Simulation summary

formula & symmetry & theory & shear modulus [GPa] & Young's modulus [GPa] & Poisson ratio & density [g/cm³] & hydrostatic bulk modulus [GPa] & universal anisotropy index & experiment \\
\hline
monoclinic K₂GeSe₄ & P2₁/c, #14 & r²SCAN+rVV10 & 7.6 & 19.9 & 0.32 & 3.73 & 18.4 & 2.0 & K2GeSe4 (monoclinic): density = 3.65 g/cm³ (X-ray density) \\